Computed values

At the DFT-r2SCAN level, MgAl₂SiO₆ (#63) shows a cell volume (Z = 8) of 747.2 Å³ and a volume per atom of 9.340 Å³. At the DFT-r2SCAN level, La₂CoIrB₂ (#4) shows a cell volume (12 atoms) of 217.0 Å³ and a volume per atom of 18.08 Å³. At the DFT (LDA) level, Ge2STe (Pm) shows a cell volume of 93.95 Å³ and a number of formula units Z of 1. At the DFT-r2SCAN level, HgCd(SeCN)₄ (#82) shows a cell volume of 641.8 Å³ and a number of formula units Z of 2.